Simulation summary

1. Y2SnI2 in R-3m, no. 166: r²SCAN+rVV10 shifted to the HSE06 gap RI (long-wavelength limit) 3.53, ε_∞ 12.4, index of refraction n for 589 nm light 2.27, long-wavelength refractive-index anisotropy 0.943, optical anisotropy Δn (589 nm) 1.859, direct absorption onset at α = 1 μm⁻¹ 0.89 eV
2. Ba2LaWO6 in P2_1/c, no. 14: r²SCAN+U avg. Bader vol. (Ba) 23.6 Å^3, avg. Bader vol. (La) 17.7 Å^3, avg. Bader vol. (W) 9.6 Å^3, avg. Bader vol. (O) 14.3 Å^3